Simulation summary

r2SCAN run on Sc3Ga4O10 (space group #166) finished: unit cell volume (hexagonal axes) = 589.1 Å³, number of atoms in the cell = 51
r2SCAN run on NaSrIrH6 (space group #216) finished: volume of the unit cell (36 atoms) = 412.6 Å³, volume per atom = 11.46 Å³
r2SCAN run on Ba5Bi3O11 (space group #38) finished: unit cell volume (Z = 2) = 701.9 Å³, volume per atom = 18.47 Å³
r2SCAN run on Mo3NbAl2N2 (space group #156) finished: cell volume V = 104.4 Å³, number of atoms in the cell = 8, volume per atom = 13.05 Å³
r2SCAN run on A15 Ta3Ge (space group #223) finished: volume of the conventional unit cell = 136.4 Å³, number of formula units Z = 2
rVV10 run on ScGe2InTe5 (space group P3m1) finished: unit-cell volume (9 atoms) = 272.8 Å³
PET-MAD-S 1.6 (machine-learned potential) run on Cd2SSe (space group Cm) finished: conventional cell volume = 216.2 Å³, number of formula units Z = 2
Stillinger-Weber (force field) run on CdHgSSe (space group #25) finished: unit cell volume = 105.6 Å³, number of formula units Z = 1, volume per atom = 26.41 Å³
PBE run on GaAl6P7 (space group #119) finished: volume of the conventional unit cell = 591.0 Å³, number of atoms in the cell = 28, volume per atom = 21.11 Å³
r2SCAN run on diamond cubic Si (space group Fd-3m) finished: unit-cell volume = 161.4 Å³, number of atoms in the cell = 8
LDA run on NiAs-type nickel sulphide finished: volume of the unit cell (4 atoms) = 50.02 Å³
PBE run on In3AlGa2As6 (space group P31m) finished: unit cell volume (12 atoms) = 319.4 Å³
PBEsol run on LaBi4ScO9 (space group #8) finished: conventional cell volume = 456.0 Å³, number of atoms in the cell = 30
PET-MAD-S 1.6 (machine-learned potential) run on TiPtSi2 (space group Pmn21) finished: unit cell volume (Z = 2) = 123.6 Å³
r2SCAN run on holmium oxysulfide (space group #164) finished: volume of the conventional unit cell (Z = 1) = 80.45 Å³, volume per atom = 16.09 Å³
r2SCAN run on tetragonal YBa2Cu3O6 (space group #123) finished: unit cell volume (12 atoms) = 176.2 Å³